{"formula": "Cl4 Cu1 Pt1", "sg": "C2/c", "xc": "r2SCAN+rVV10 shifted to the HSE06 gap", "calculated onset above band gap [eV]": 0.03, "onset of direct absorption at 10 per μm [eV]": 1.77, "direct absorption at 589 nm [per μm]": 19, "efficiency of an ideal solar cell 0.5 μm thick by direct absorption [%]": 28.8}
{"formula": "KCuMnS3", "sg": "P21/m", "xc": "r2SCAN", "field gradient Vzz (K) [×10²¹ V/m²]": -1.56, "field gradient's asymmetry (K)": 0.87, "quadrupole coupling size (K) [MHz]": 2.28, "highest NQR line (K) [MHz]": 1.27, "field gradient Vzz (Cu) [×10²¹ V/m²]": 1.92, "field gradient's asymmetry (Cu)": 0.95}
{"formula": "KSrP", "sg": "F-43m", "xc": "PBEsol", "Poisson's ratio (Hill average)": 0.288, "longitudinal speed of sound in a polycrystal [km/s]": 4.289, "transverse speed of sound in a polycrystal [km/s]": 2.341, "elastic Debye temperature [K]": 242.5}
{"formula": "Mg2RuH6", "sg": "Fm-3m", "xc": "HSE06+BSE", "refractive index at 589 nm with excitons": 2.409}
{"formula": "Li1 O2 Pb1 Rb1", "sg": "C2/m", "xc": "r2SCAN+rVV10", "hole mass (at 9° from [101]) [m_e]": 0.99, "hole mass (at 26° from [10−1]) [m_e]": 3.7, "hole mass (along b) [m_e]": 7.1}
{"formula": "Ag1 Au1", "sg": "I4₁/amd", "xc": "HSE06", "volume [Å³ per atom]": 17.6}
{"formula": "Ag2 Cs2 Hg1 Se4 Zn1", "sg": "C222", "xc": "PBEsol", "remark": "doubtful: it relaxed to a cell whose proportions differ from the given one's by over 8%", "electron effective mass [electron masses]": 0.11}
{"formula": "Al3 Ti2 W1", "sg": "Amm2", "xc": "r2SCAN", "calculated band gap [eV]": 0.00}
{"formula": "In1 La2 Rh5 Si2", "sg": "P4/mbm", "xc": "r2SCAN", "formation energy [eV per atom]": -0.89}
{"formula": "LuTaO4", "sg": "I41/a", "case": "F on O's site", "xc": "r2SCAN with HSE06 band edges", "unpaired electrons (charge +1)": 0.00, "unpaired electrons (charge 0)": 1, "unpaired electrons (charge -1)": 0.00}
{"formula": "Ge2 O8 Si1 Sn1", "sg": "P4̄", "xc": "PET-MAD-S 1.6 (machine-learned potential)", "volume [Å³ per atom]": 16.8}
{"formula": "Ag1 F1 H1 O1", "sg": "P2₁2₁2₁", "xc": "HSE06", "calculated least direct gap [eV]": 1.80}